Computed values

HfTa2Fe (P4/mmm) / DFT (LDA) / unit-cell volume 64.58 Å³ / number of formula units Z 1
WCo2Rh (Ama2) / DFT-r2SCAN / unit-cell volume (Z = 4) 200.3 Å³
W3MoS5Se3 (Pm) / PBE+D3(BJ) / unit-cell volume (12 atoms) 219.1 Å³
Y3Te2Se2 (R-3m) / optB86b-vdW / unit-cell volume (hexagonal axes) 628.5 Å³ / number of formula units Z 3
Hg2GePbP4 (I-4) / SevenNet-0 (machine-learned potential) / unit-cell volume 415.8 Å³ / number of atoms in the cell 16
BaMg2Pb2 (P4/nmm) / DFT-r2SCAN / unit-cell volume (10 atoms) 305.6 Å³
Ag2Cu2O3 (I4_1/amd) / DFT-PBEsol (remark: doubtful) / unit-cell volume 364.6 Å³ / number of formula units Z 4
V2FeNi3 (P4/mmm) / DFT-r2SCAN / unit-cell volume (Z = 1) 68.69 Å³
TaAl (Pm-3m) / DFT-PBEsol / unit-cell volume (2 atoms) 32.71 Å³ / volume per atom 16.36 Å³
Ni2RhS4 (Imma) / DFT-r2SCAN / unit-cell volume 434.8 Å³ / number of formula units Z 4 / volume per atom 15.53 Å³
Sr2CaCd (P4mm) / DFT-r2SCAN / unit-cell volume 661.1 Å³ / number of formula units Z 4
GeV2S4 (P-3m1) / DFT-r2SCAN / unit-cell volume (Z = 2) 264.7 Å³